When hexagonal MgTi₂C (10-10) (space group P6₃/mmc) (film 13.3 angstroms in thickness) is calculated with PBEsol, the surface energy γ is 2.2 J/m2.

We ran r²SCAN+rVV10 on rhombohedral BaCa₃Br₈ (space group R-3m) and found that its E_hull is 55 meV per atom, its E_coh is 4.04 eV per atom and its ρ_calc is 3.61 g/cm³.